DFT results

According to r²SCAN, the (0001) face of Ir3Si2 (iridium silicide) (No. 164) (top layer Ir, then Si) has an average surface stress (f_xx + f_yy)/2 (positive in tension) of -2.4 N/m.
At the r2SCAN+rVV10 level, the (10-14) face of Y2BiSb (yttrium bismuth antimonide) (No. 166) (top layer Y2BiSb, then Y2BiSb) shows an average surface stress (f_xx + f_yy)/2 (positive in tension) of 1.1 N/m.
At the r²SCAN level, the (010) face of double perovskite NaNd2IrO6 (top layer O, then O and Nd) (remark: 4f levels left out) shows an average surface stress (f_xx + f_yy)/2 (positive in tension) of 1.3 N/m.
According to r²SCAN, the (110) surface of Si7C (P-43m) (ending in half a plane of Si over Si) has an average surface stress (f_xx + f_yy)/2 (positive in tension) of 5.0 N/m.